Computed values

| compound | symmetry | case | method | result |
|---|---|---|---|---|
| HfZr3Ni2 | P4mm | - | DFT (PBEsol) | lowest optical phonon at the zone centre (negative if imaginary) 60.52 cm⁻¹ |
| SrBi2ZrO6 | R3 | at 4 GPa | r2SCAN+D3(BJ) | lowest optical phonon at the zone centre (negative if imaginary) 87.84 cm⁻¹; mean electronic relative permittivity 5.327; long-wavelength refractive index (mean over directions) 2.308; birefringence (extraordinary less ordinary index) -0.094 |